DFT results

- rhombohedral La2Ni2Zn15 in R-3m, no. 166: r²SCAN unscreened plasma frequency 3.40 eV, RMS Fermi velocity 4.08 ×10⁵ m/s, λ × ρ0 19.0 ×10⁻¹⁶ Ω m², minimum plasma frequency 3.12 eV, largest principal plasma frequency 3.92 eV, ρλ product along the best axis 14.8 ×10⁻¹⁶ Ω m²
- monoclinic CuCr2O7·2H2O in P2_1/c, no. 14: HSE06 largest sphere-integrated Cu moment magnitude 0.78 μ_B
- rhombohedral LaBN2 in R-3c, no. 167: r²SCAN formation enthalpy -1.55 eV atom⁻¹
- trigonal YNiIO6 in P312, no. 149: r²SCAN ΔE_hull 0.0 meV atom⁻¹, E_coh per atom 4.61 eV atom⁻¹, crystallographic density Dx 5.57 g/cc, formation energy E_f calculated with spin–orbit coupling (SOC) -1.595 eV atom⁻¹
- 2H-SiC in P6_3mc, no. 186: PBEsol C33 542.7 GPa, C44 148.6 GPa, isotropic Poisson ratio (VRH) 0.178, empirical-model Hv 27.61 GPa, longitudinal acoustic velocity (polycrystalline average) 12.08 km s⁻¹, vt (polycrystal) 7.561 km s⁻¹ [expt.: SiC (phase not stated): Vickers hardness = 25 GPa (typical engineering ceramic), longitudinal speed of sound = 12.5 km/s (macroscopically isotropic), transverse speed of sound = 7220 m/s (ceramic, sintered plate, average of nine points, ultrasonic pulse-echo); SiC (α, P63mc): Poisson's ratio = 0.14 (ceramic, sintered)]
- TiTaCAs in P-3m1: r²SCAN band center ε_4s − EF of occupied As states -11.81 eV, As 4p orbital occupancy per atom 3.7, band center ε_4p − EF of occupied As states -3.87 eV
- wurtzite CdSe in P63mc, interstitial Se: HSE06 no-phonon line energy for electron trapping by the defect in charge state +1 1.09 eV, lattice relaxation energy for electron capture by the +1 charge state 0.36 eV, mean energy of the phonons coupled to electron capture by a center of charge +1 21 meV, lower bound to the Huang-Rhys S factor for electron capture at a centre in charge state +1 17.0, classical barrier for nonradiative electron capture in the +1 charge state 0.37 eV, peak photon energy emitted if electron capture by the +1 charge state is radiative 0.73 eV
- MnP-type ZrTe, under 2 GPa: HSE12s calculated energy band gap 0.00 eV
- monoclinic Os2OF8 in C2/m, no. 12: HSE06 calculated direct gap Eg^dir 3.12 eV
- rock-salt HoAs (100)/β-PbF2 (110) interface: r2SCAN+rVV10 (remark: this method failed a lab check: work of separation) work of interfacial separation 1.16 J m-2
- tetragonal Y2Rh4ZnGe3 in P-4m2, no. 115: r²SCAN partial DOS of Y 4d states at EF per eV and Y atom 0.91, partial DOS of Rh 4d states at EF per eV and Rh atom 0.52, partial DOS of Zn 3d states at EF per eV and Zn atom 0.020, partial DOS of Ge 4s states at EF per eV and Ge atom 0.052, partial DOS of Ge 4p states at EF per eV and Ge atom 0.54
- monoclinic ZrFeAl2 in P2_1/m, no. 11: r²SCAN V/N 16.2 Å^3/atom
- monoclinic HfZr5C5 in C2/m, no. 12: r²SCAN modulus of rigidity (G) 145 GPa, modulus of elasticity 352 GPa
- monoclinic AsOF in Cc, no. 9, electrons as charge carriers: HSE06+SOC Seebeck coefficient at 600 K and a carrier concentration of 1e+18 cm⁻³ -696 μV K⁻¹, Seebeck coefficient at 600 K and a carrier concentration of 1e+19 cm⁻³ -498 μV K⁻¹, Seebeck coefficient at 600 K and a carrier concentration of 1e+20 cm⁻³ -309 μV K⁻¹, Seebeck coefficient at 600 K and a carrier concentration of 1e+21 cm⁻³ -144 μV K⁻¹
- orthorhombic La3TiSe6 in Cmc2_1, no. 36: r2SCAN+rVV10 shifted to the HSE06 gap refractive index extrapolated to infinite wavelength 2.51, high-frequency relative permittivity 6.30, refractive index n (λ = 589 nm) 2.42, double refraction at long wavelengths 0.079, birefringence Δn at 589 nm 0.110, photon energy at which the direct absorption coefficient reaches 1 μm⁻¹ 1.73 eV
- LaMg3Bi3 in R-3, Ni on Mg's site: r2SCAN+rVV10 with HSE06 band edges (0/-) defect level above the top of the valence band 0.35 eV, (0/-) defect level below the bottom of the conduction band 0.70 eV, (-/2-) defect level above the top of the valence band 0.94 eV, (-/2-) defect level below the bottom of the conduction band 0.11 eV
- rhombohedral C9H12F9OP in R3c, no. 161: HSE06 calculated energy band gap 7.46 eV
- orthorhombic V12Au3Ge in Pmmm, no. 47: r²SCAN D(EF) with spin-orbit interaction 0.90 per eV per atom
- tetragonal Pd2Cu in I4/mmm, no. 139: r²SCAN mean imaginary part of the interband dielectric function from 800 to 2500 nm 39
- tetragonal Ti9Zn2Al in P4/mmm, no. 123: r²SCAN d ln μ/d ln V of the magnetic moment μ 7.31, K 108 GPa
- RbAs in Cmcm: PBEsol incompressibility 17 GPa
- trigonal MgFeIrO6 in P-31c, no. 163: r2SCAN+U principal component of the electric field gradient at the magnesium site 0.08 ×10²¹ V/m², Mg-site field-gradient asymmetry parameter 0.00, Fe-site field-gradient asymmetry parameter 0.00
- Sr2CuO2Br2 in I4/mmm: r2SCAN+rVV10 ΔE_hull 0.0 meV atom⁻¹, E_coh per atom 4.62 eV atom⁻¹, crystallographic density Dx 5.26 g/cc
- Cs2SnAs2Se9 in P21: r2SCAN+rVV10 effective electron mass in the b direction 0.33 m₀, effective electron mass at 15° to the a* axis 0.57 m₀, effective mass mn* for electrons 15° away from the c axis 0.72 m₀
- chalcopyrite BeGeP2: HSE06 HSE06 Fermi surface complexity factor for electrons 1.8, HSE06 electron effective mass along the lightest direction 0.36 m₀, me* (HSE06, heaviest direction) 0.67 m₀, min[E_CB2(k) − E_CB1(k)] for k near the CBM (HSE06) 0.00 eV, assured HSE06 conduction-band complexity factor 1.8, assured electron DOS mass mde calculated with the HSE06 hybrid functional 0.64 m₀
- 4H-ZnS in P6_3mc, no. 186, +1.6% axial strain along [0001] at fixed cross-section: r²SCAN strain energy 2.086 meV atom⁻¹, stress along the uniaxial loading direction (positive for tension) 2.366 GPa
- SrCuAsF in P4/nmm: PBEsol V/N 17.6 Å^3/atom
- orthorhombic Ca3ZnO4 in Cmmm, no. 65: PBEsol calculated energy band gap 3.02 eV
- Ba3Cr(BO3)3 in R-3: HSE06 largest sphere-integrated Cr moment magnitude 2.54 μ_B
- tetragonal Pd4Pt4Bi in I4/mmm, no. 139: r²SCAN V/N 16.0 Å^3/atom
- cubic YbB6 in Pm-3m, no. 221: r2SCAN+rVV10, corrected for spin-orbit coupling calculated energy band gap 0.00 eV [expt.: band gap = 0.3 eV (approximate, B 2p to Yb 5d)]
- wurtz-kesterite Ag2FeSiS4: r²SCAN 46 component of the elastic stiffness tensor in Voigt notation -1.1 GPa